[N12] CaAl2PtPb (Fmm2): cell volume per atom = 21.4 A^3/atom
[DFT-HSE06] Ca1 Cl2 O2 Pb2 (C2/m), 2D form, 1 monolayer: VBM depth below vacuum = 6.80 eV
[DFT-r2SCAN] BaP3 (C2/m): cell volume per atom = 25.0 A^3/atom
[DFT-r2SCAN] cubic pyrochlore calcium pyrotantalate: slope of the VB edge energy vs. temperature at T = 300 K in a fixed cell = 0.39 meV/K, fixed-lattice zero-point renormalisation of the valence band edge = 290 meV, VBM renormalization at 300 K without thermal expansion = 347 meV